## Ba5Cr5O14 (#12)
r²SCAN+U results
G: 54.8 GPa
Young's modulus of elasticity: 141 GPa
Poisson ratio: 0.29
theoretical density: 5.71 g cm⁻³
inverse volume compressibility: 109 GPa
universal anisotropy: 0.29

## Ba2ScBi2 (#72)
r²SCAN+rVV10 results
G: 13.5 GPa
Young's modulus of elasticity: 35.4 GPa
Poisson ratio: 0.32
theoretical density: 6.14 g cm⁻³
inverse volume compressibility: 31.7 GPa
universal anisotropy: 0.63

## KSr2Cd2Sb3 (#62)
r²SCAN+rVV10 results
G: 24.1 GPa
Young's modulus of elasticity: 59.0 GPa
Poisson ratio: 0.22
theoretical density: 5.31 g cm⁻³
inverse volume compressibility: 35.2 GPa
universal anisotropy: 0.17

## Cs2PaF7 (#15)
r²SCAN results
G: 14 GPa
Young's modulus of elasticity: 36 GPa

## Sr3Cu2Fe2O5Se2 (#139)
r²SCAN results
G: 48.6 GPa
Young's modulus of elasticity: 125 GPa
Poisson ratio: 0.29
theoretical density: 5.82 g cm⁻³
inverse volume compressibility: 95.1 GPa
universal anisotropy: 0.44

## YZrRh2 (P4/mmm)
r²SCAN results
G: 37.9 GPa
Young's modulus of elasticity: 104 GPa
Poisson ratio: 0.37
theoretical density: 8.47 g cm⁻³
inverse volume compressibility: 137 GPa
universal anisotropy: 0.01

## Fe3Al2B2 (P2/m)
r²SCAN results
G: 128 GPa
Young's modulus of elasticity: 309 GPa
Poisson ratio: 0.21
theoretical density: 5.84 g cm⁻³
inverse volume compressibility: 176 GPa
universal anisotropy: 0.14

## TiVO4(OH) (#14)
r²SCAN+U results
G: 41 GPa
Young's modulus of elasticity: 99 GPa

## Y3RhAg2In3 (#189)
r²SCAN results
G: 34.1 GPa
Young's modulus of elasticity: 90.4 GPa
Poisson ratio: 0.32
theoretical density: 7.63 g cm⁻³
inverse volume compressibility: 84.9 GPa
universal anisotropy: 0.99

## VAl8 (I4/mmm)
r²SCAN results
G: 32 GPa
Young's modulus of elasticity: 87 GPa

## ScCo2IrB (#123)
r²SCAN results
G: 92.6 GPa
Young's modulus of elasticity: 236 GPa
Poisson ratio: 0.27
theoretical density: 9.71 g cm⁻³
inverse volume compressibility: 173 GPa
universal anisotropy: 0.75

## Zr7Ni10 (Cmce)
r²SCAN results
G: 42.5 GPa
Young's modulus of elasticity: 117 GPa
Poisson ratio: 0.38
theoretical density: 7.93 g cm⁻³
inverse volume compressibility: 158 GPa
universal anisotropy: 0.14

## ZrMn2Si2 (#139)
r²SCAN results
G: 94.1 GPa
Young's modulus of elasticity: 235 GPa
Poisson ratio: 0.25
theoretical density: 5.90 g cm⁻³
inverse volume compressibility: 156 GPa
universal anisotropy: 0.78

## NbPd7Sb2 (#139)
r²SCAN results
G: 42.2 GPa
Young's modulus of elasticity: 116 GPa
Poisson ratio: 0.37
theoretical density: 10.2 g cm⁻³
inverse volume compressibility: 151 GPa
universal anisotropy: 2.1

## UPt (#63)
r²SCAN results
G: 30.6 GPa
Young's modulus of elasticity: 84.4 GPa
Poisson ratio: 0.38
theoretical density: 15.7 g cm⁻³
inverse volume compressibility: 116 GPa
universal anisotropy: 0.36

## Zr8C3P2N3 (P-3m1)
r²SCAN results
G: 142 GPa
Young's modulus of elasticity: 349 GPa
Poisson ratio: 0.22
theoretical density: 6.45 g cm⁻³
inverse volume compressibility: 211 GPa
universal anisotropy: 0.06